Computed values

[r2SCAN] La3Rh4Zn7 (C2/m, no. 12): energy above hull (E_hull) = 72 meV/atom, atomization energy per atom = 3.70 eV atom⁻¹, electronic DOS g(EF) = 0.45 per eV per atom, bare electronic specific heat coefficient γ = 15.0 mJ/(mol K²), density = 8.20 g/cc
[r2SCAN] MgNiRuSi (F-43m): energy above hull (E_hull) = 95 meV/atom, atomization energy per atom = 4.72 eV atom⁻¹, electronic DOS g(EF) = 0.41 per eV per atom, bare electronic specific heat coefficient γ = 3.92 mJ/(mol K²), density = 7.09 g/cc
[r2SCAN] SrCa6Mg5 (Cmmm, no. 65): energy above hull (E_hull) = 56 meV/atom, atomization energy per atom = 1.93 eV atom⁻¹, electronic DOS g(EF) = 0.81 per eV per atom, bare electronic specific heat coefficient γ = 22.8 mJ/(mol K²), density = 1.84 g/cc
[r²SCAN+rVV10] Na3Cr2ZrTe6 (C2/m): energy above hull (E_hull) = 36 meV/atom, atomization energy per atom = 3.50 eV atom⁻¹, electronic DOS g(EF) = 0.45 per eV per atom, bare electronic specific heat coefficient γ = 12.7 mJ/(mol K²), density = 5.25 g/cc, spin-orbit-corrected formation energy per atom = -0.839 eV atom⁻¹
[r2SCAN] AuZn6Ga12 (R-3, no. 148): energy above hull (E_hull) = 70 meV/atom, atomization energy per atom = 2.41 eV atom⁻¹, electronic DOS g(EF) = 0.27 per eV per atom, bare electronic specific heat coefficient γ = 12.0 mJ/(mol K²), density = 7.06 g/cc, spin-orbit-corrected formation energy per atom = 0.030 eV atom⁻¹
[r2SCAN] Y3SeS2 (Immm, no. 71): energy above hull (E_hull) = 19 meV/atom, atomization energy per atom = 5.64 eV atom⁻¹, electronic DOS g(EF) = 0.46 per eV per atom, bare electronic specific heat coefficient γ = 6.42 mJ/(mol K²), density = 5.15 g/cc
[r2SCAN] Ba3In2Ga2 (Immm, no. 71): energy above hull (E_hull) = 32 meV/atom, atomization energy per atom = 2.92 eV atom⁻¹, electronic DOS g(EF) = 0.19 per eV per atom, bare electronic specific heat coefficient γ = 3.22 mJ/(mol K²), density = 5.11 g/cc
[r2SCAN] Ti2NbRh (P4/mmm, no. 123): energy above hull (E_hull) = 49 meV/atom, atomization energy per atom = 5.76 eV atom⁻¹, electronic DOS g(EF) = 1.02 per eV per atom, bare electronic specific heat coefficient γ = 9.64 mJ/(mol K²), density = 7.59 g/cc
[r2SCAN] Mn2CoRhAs2 (Pm, no. 6): energy above hull (E_hull) = 23 meV/atom, atomization energy per atom = 4.13 eV atom⁻¹, electronic DOS g(EF) = 0.46 per eV per atom, bare electronic specific heat coefficient γ = 6.48 mJ/(mol K²), density = 8.25 g/cc
[r2SCAN] NiCuAl2 (Fm-3m, no. 225): energy above hull (E_hull) = 24 meV/atom, atomization energy per atom = 4.40 eV atom⁻¹, electronic DOS g(EF) = 0.22 per eV per atom, bare electronic specific heat coefficient γ = 2.08 mJ/(mol K²), density = 5.97 g/cc
[r2SCAN] LaYInGa (F-43m): energy above hull (E_hull) = 113 meV/atom, atomization energy per atom = 3.92 eV atom⁻¹, electronic DOS g(EF) = 0.45 per eV per atom, bare electronic specific heat coefficient γ = 4.28 mJ/(mol K²), density = 6.37 g/cc
[r2SCAN] Pd12AlBi3 (P4/mmm, no. 123): energy above hull (E_hull) = 16 meV/atom, atomization energy per atom = 4.05 eV atom⁻¹, electronic DOS g(EF) = 0.49 per eV per atom, bare electronic specific heat coefficient γ = 18.6 mJ/(mol K²), density = 12.11 g/cc, spin-orbit-corrected formation energy per atom = -0.286 eV atom⁻¹
[r2SCAN] Sc5Mg2Rh2Au (P4/mbm, no. 127): energy above hull (E_hull) = 62 meV/atom, atomization energy per atom = 4.38 eV atom⁻¹, electronic DOS g(EF) = 0.89 per eV per atom, bare electronic specific heat coefficient γ = 20.9 mJ/(mol K²), density = 5.37 g/cc, spin-orbit-corrected formation energy per atom = -0.600 eV atom⁻¹
[r²SCAN+U+rVV10] Cu2AsF6 (C2/c, no. 15): energy above hull (E_hull) = 144 meV/atom, electronic DOS g(EF) = 0.24 per eV per atom, bare electronic specific heat coefficient γ = 5.04 mJ/(mol K²), density = 4.41 g/cc
[r2SCAN] Ti2NbFe (P4/mmm): energy above hull (E_hull) = 48 meV/atom, atomization energy per atom = 5.18 eV atom⁻¹, electronic DOS g(EF) = 0.71 per eV per atom, bare electronic specific heat coefficient γ = 6.76 mJ/(mol K²), density = 6.60 g/cc
[r2SCAN] BaPdCuSn2 (I-4m2, no. 119): energy above hull (E_hull) = 62 meV/atom, atomization energy per atom = 3.85 eV atom⁻¹, electronic DOS g(EF) = 0.52 per eV per atom, bare electronic specific heat coefficient γ = 6.10 mJ/(mol K²), density = 7.34 g/cc, spin-orbit-corrected formation energy per atom = -0.535 eV atom⁻¹
[r2SCAN] RhInBi (F-43m, no. 216): energy above hull (E_hull) = 82 meV/atom, atomization energy per atom = 3.64 eV atom⁻¹, electronic DOS g(EF) = 0.41 per eV per atom, bare electronic specific heat coefficient γ = 2.91 mJ/(mol K²), density = 10.36 g/cc, spin-orbit-corrected formation energy per atom = -0.230 eV atom⁻¹
[r2SCAN] Ta4C3 (C2/m, no. 12): energy above hull (E_hull) = 94 meV/atom, atomization energy per atom = 8.43 eV atom⁻¹, electronic DOS g(EF) = 0.33 per eV per atom, bare electronic specific heat coefficient γ = 5.39 mJ/(mol K²), density = 14.64 g/cc, spin-orbit-corrected formation energy per atom = -0.624 eV atom⁻¹
[r2SCAN] La2Pd6AsP (Pmmn, no. 59): energy above hull (E_hull) = 77 meV/atom, atomization energy per atom = 4.76 eV atom⁻¹, electronic DOS g(EF) = 0.37 per eV per atom, bare electronic specific heat coefficient γ = 8.7 mJ/(mol K²), density = 8.61 g/cc
[r2SCAN] Ti3NbGa2C2 (P3m1, no. 156): energy above hull (E_hull) = 1 meV/atom, atomization energy per atom = 5.98 eV atom⁻¹, electronic DOS g(EF) = 0.35 per eV per atom, bare electronic specific heat coefficient γ = 6.64 mJ/(mol K²), density = 6.02 g/cc
[r2SCAN] LaYRhAg (F-43m, no. 216): energy above hull (E_hull) = 96 meV/atom, atomization energy per atom = 4.58 eV atom⁻¹, electronic DOS g(EF) = 0.68 per eV per atom, bare electronic specific heat coefficient γ = 6.44 mJ/(mol K²), density = 7.75 g/cc
[r2SCAN] La6Rh4Ag (Cmcm, no. 63): energy above hull (E_hull) = 39 meV/atom, atomization energy per atom = 5.02 eV atom⁻¹, electronic DOS g(EF) = 0.56 per eV per atom, bare electronic specific heat coefficient γ = 14.5 mJ/(mol K²), density = 7.32 g/cc
[r2SCAN] ZrTiZn17 (R3m, no. 160): energy above hull (E_hull) = 25 meV/atom, atomization energy per atom = 1.99 eV atom⁻¹, electronic DOS g(EF) = 0.30 per eV per atom, bare electronic specific heat coefficient γ = 13.3 mJ/(mol K²), density = 7.50 g/cc
[r2SCAN] Sr5Pt4 (Pnma, no. 62): energy above hull (E_hull) = 0.0 meV/atom, atomization energy per atom = 4.37 eV atom⁻¹, electronic DOS g(EF) = 0.24 per eV per atom, bare electronic specific heat coefficient γ = 5.04 mJ/(mol K²), density = 8.07 g/cc, spin-orbit-corrected formation energy per atom = -0.791 eV atom⁻¹